Simulation summary

BaZrSi3O9 (space group P-6c2) by r2SCAN (remark: signs depend on the cell's orientation) → piezoelectric stress coefficient (e22) 0.17 C/m²
Y$_{2}$Pt$_{4}$InGa(10$\bar{1}$0) surface (space group No. 164), 11.5-Å-thick slab by PET-OMAD-S (machine-learned potential) → surface energy 1.73 J/m²
MnPd$_{2}$PtO$_{6}$ (space group No. 65) by PBEsol → lowest optical phonon at the zone centre (negative if imaginary) 46.57 cm⁻¹
LaMg$_{2}$Au$_{4}$Zn (space group No. 166) by r2SCAN → plasma frequency 5.09 eV, rms Fermi velocity 6.44 ×10⁵ m/s, resistivity times mean free path 13.6 ×10⁻¹⁶ Ω m², lowest plasma frequency 3.73 eV, highest plasma frequency 5.65 eV, resistivity times mean free path along best axis 11.3 ×10⁻¹⁶ Ω m²
Zr$_{11}$VO$_{24}$ (space group No. 1) by r2SCAN+U → switching barrier upper bound 201 meV/atom
Cu$_{6}$ZnO$_{8}$ (space group No. 225), -1.5% [111] uniaxial strain by r2SCAN → lattice constant a 9.016 Å, density 5.209 g/cm³, mean distance to the nearest neighbour 1.897 Å, shortest distance from Cu to its first shell of neighbours 1.874 Å, longest distance from Cu to its first shell of neighbours 1.895 Å, mean transverse strain 0.619 %
Ca$_{4}$EuO(BO$_{3}$)$_{3}$ (space group No. 8) by r2SCAN → other spins edge below the valence band top 0.52 eV, other spins edge above the conduction band bottom 3.70 eV
Nb$_{10}$Pb$_{7}$ (space group No. 162), under biaxial strain of -1.6% in the (0001) plane by HSE06 → density of states within about 0.4 eV of the Fermi level 0.484 states/eV per atom, energy relative to the unstrained cell 7.402 meV/atom, mean in-plane stress, positive in tension -3.479 GPa
LaBiSe (space group No. 139) by HSE06 → calculated band gap 0.00 eV
Sc$_{4}$GaTeSe$_{2}$ (space group No. 10) by r2SCAN → mean Bader charge (Sc) 1.56 e, mean Bader charge (Ga) -1.88 e, mean Bader charge (Te) -1.39 e, mean Bader charge (Se) -1.49 e
AgCo(SO$_{4}$)$_{2}$ (space group No. 2) by r2SCAN+U → elastic constant (C45) -1.5 GPa, elastic constant (C46) 3.4 GPa, elastic constant (C56) 2.6 GPa
Zn$_{2}$PdCl$_{8}$ (space group No. 12) by HSE06 → calculated least direct gap 2.18 eV, calculated band gap with spin-orbit coupling 2.05 eV
La$_{2}$AgGaSe$_{5}$ (space group No. 36), evaluated at temperature T = 300 K by r2SCAN+rVV10 → lattice thermal conductivity (a) 1.2 W/(m K), lattice thermal conductivity (b) 0.61 W/(m K), lattice thermal conductivity (c) 0.73 W/(m K)
CrRh3Se4 (space group P-43m) by r2SCAN → net magnetic moment 0.00 μB per atom
Ba$_{2}$Mg$_{3}$F$_{10}$ (space group No. 12), n-type carriers by r2SCAN + spin-orbit coupling → Seebeck coefficient at 900 K (doping 1e+18 per cm³) -552 μV/K, Seebeck coefficient at 900 K (doping 1e+19 per cm³) -355 μV/K, Seebeck coefficient at 900 K (doping 1e+20 per cm³) -170 μV/K
BaLu$_{2}$Te$_{4}$ (space group No. 62), evaluated at temperature T = 300 K by r2SCAN+rVV10 → lattice thermal conductivity 1.8 W/(m K), isotopically pure lattice thermal conductivity 1.8 W/(m K), lattice thermal conductivity in 100 nm grains 1.3 W/(m K), lattice thermal diffusivity 1.5 mm²/s, isochoric heat capacity 1.20 MJ/(m³ K), heat capacity weighted anharmonic linewidth percent of frequency 1.1
Ce$_{3}$Ni$_{13}$B$_{2}$ (space group No. 191) by r2SCAN → states at the Fermi level 0.89 per eV per atom
Al$_{5}$SiAs$_{4}$ (space group No. 82) by r2SCAN, for the best-conducting or the mean polarisation → energy of the lowest plasmon for the best-conducting or the mean polarisation 1.24 eV
SrHgO$_{2}$ (space group No. 166) by r2SCAN → formation energy -1.85 eV per atom
Ba$_{5}$Mg$_{18}$Si$_{13}$(10$\bar{1}$0) surface (space group No. 189), Mg termination above MgSi by r2SCAN → work function 3.28 eV
bilayer with ZrSe$_{2}$ on top of MoTe$_{2}$ by HSE06 with r2SCAN's spin-orbit shift → calculated lower sheet's gap 1.367 eV, calculated upper sheet's gap 1.075 eV
Ge$_{2}$SeS (space group No. 26), temperature: 300 by derived from AMSET without the carriers' screening of phonons (r2SCAN's bands fitted to HSE06's, with spin-orbit coupling), and from the phonons' Boltzmann equation (r2SCAN+rVV10) → peak figure of merit with holes at 600 K for the lattice scaled from 300 K 0.27
CeNi4Cd (space group F-43m) by r2SCAN → permittivity at 633 nm (ε1) -3.0, permittivity at 633 nm (ε2) 27
Y4GeBiSe2 (space group Imma), at 0.5 GPa by r2SCAN → lattice constant a 8.389 Å, lattice constant b 8.420 Å, lattice constant c 11.89 Å, density 6.286 g/cm³, mean distance to the nearest neighbour 2.930 Å, shortest distance from Se to its first shell of neighbours 2.920 Å
Zr$_{2}$W$_{3}$TiC$_{6}$ (space group No. 99), under biaxial strain of +1% in the (100) plane by PBEsol → density of states within about 0.4 eV of the Fermi level 0.374 states/eV per atom, energy relative to the unstrained cell 3.478 meV/atom, mean in-plane stress, positive in tension 5.414 GPa
YHfZr2P4 (space group P2/m) by r2SCAN → bulk modulus 129 GPa
Mo$_{2}$IrRh (space group No. 25) by PET-OMat-S (machine-learned potential) → bulk modulus 271 GPa
Ba2GeF8 (space group C2/m) by r2SCAN shifted to the HSE06 gap → refractive index at 589 nm (at 8° from a) 1.50, refractive index at 589 nm (along b) 1.51, refractive index at 589 nm (nearly perpendicular to the ab plane) 1.52
TiGeSe$_{3}$ (space group No. 62) by r2SCAN+rVV10 → distance to the next valence band 0.00 eV
orthorhombic Sc$_{2}$W$_{3}$O$_{12}$, Cl-for-O substitution (Cl$_{O}$), crystallographic site 8d, x/a = 0.17, y/b = 0.36, z/c = 0.2 by r2SCAN with HSE06 band edges → zero phonon line (hole capture at charge 0) 4.12 eV, relaxation energy (hole capture at charge 0) 1.30 eV, mean phonon energy (hole capture at charge 0) 68 meV, classical barrier to nonradiative capture (hole capture at charge 0) 1.54 eV, emission peak if radiative (hole capture at charge 0) 2.83 eV, emission width at 300 K (hole capture at charge 0) 0.75 eV
VF$_{4}$ (space group No. 139) by r2SCAN+U+rVV10 → Neel temperature 49 K, mean field temperature 117 K, Curie Weiss temperature -124 K, magnon bandwidth 60 meV, fastest magnon speed 25 km/s
PuSe (space group No. 166) by r2SCAN (remark: metallic, and in good metals electrons carry most of the heat) → bulk over shear modulus 1.45, longitudinal sound speed 3.41 km/s, transverse sound speed 2.04 km/s, mean sound speed 2.26 km/s, Debye temperature 228 K, minimum lattice thermal conductivity 0.48 W/(m K)